First-principles data

r²SCAN+D3(BJ) run on SnCs2Cl5I [I4mm] finished: lowest ω_opt(Γ) (< 0 if imaginary) = 35.78 cm^-1, average high-frequency dielectric constant = 3.035, directionally averaged long-wavelength refractive index = 1.742